Calculated properties

Formula, Space group, Method, Result
monoclinic Li2MgPuS4, "P2/m, monoclinic", r2SCAN shifted to the HSE06 gap, "calculated absorption onset energy minus bandgap 0.15 eV; photon energy hν at the 10 per micron onset of direct absorption 2.71 eV; coefficient of direct absorption for 589 nm light 2.4 per μm; ideal solar cell efficiency η (thickness L = 0.5 μm, direct absorption) 21.3 %"
tetragonal Cu3InLa2Sn4, "P-4m2, tetragonal", DFT-r2SCAN, density of states at the Fermi level with spin-orbit coupling 0.14 per eV per atom